crystal & space group & method & result \\
\hline
trigonal AlBiBa$_2$O$_6$ & P$\bar{3}$m1, #164 & r²SCAN & self-trapping energy of the electron polaron 0.04 eV; electron polaron level depth (E$_{CBM}$ − ε$_{pol}$) 0.87 eV \\
monoclinic La$_2$TaO$_6$H & P2$_1$/c, #14 & r²SCAN & self-trapping energy of the electron polaron 0.61 eV; electron polaron level depth (E$_{CBM}$ − ε$_{pol}$) 1.83 eV; depth of the self-trapped electron level on Ta 1.83 eV \\